phonons alone in PBEsol, with the spins held in order, at 300 K run on manganese cobalt germanide MnCo₃Ge₂ (P-3m1) finished: phonon-limited electrical resistivity at 300 K = 19.55 uOhm cm
phonons alone in r2SCAN, at 300 K run on AuCu3-type Pd₃La, spin-orbit: if heavy finished: phonon-limited electrical resistivity at 300 K = 7.87 uOhm cm, electron mean free path λ at 300 K (r2SCAN, with any SOC correction) = 24.8 nm
phonons alone in r2SCAN, at 300 K run on yttrium copper silicide YCuSi (P6₃/mmc), spin-orbit: if heavy finished: phonon-limited electrical resistivity at 300 K = 46.16 uOhm cm, electron mean free path λ at 300 K (r2SCAN, with any SOC correction) = 8.4 nm
the Boltzmann equation for a metal (on r2SCAN's electron-phonon coupling, with PBEsol's spin-orbit correction) run on TiWAu intermetallic (P4/nmm), spin-orbit: if heavy finished: phonon-limited electrical resistivity at 300 K = 19.58 uOhm cm, electrical resistivity due to phonon scattering at 300 K in the direction of highest conductivity (r²SCAN plus any spin-orbit coupling correction) = 16.09 uOhm cm, resistivity along the most resistive direction divided by that along the least resistive (r²SCAN, any spin-orbit correction included) = 2.15, electron mean free path λ at 300 K (r2SCAN, with any SOC correction) = 9.8 nm, τ_Drude (300 K, r2SCAN, SOC-corrected where applicable) = 19.2 fs, r2SCAN resistivity of a square wire of width 8 nm at 300 K, including any spin-orbit correction = 28.5 uOhm cm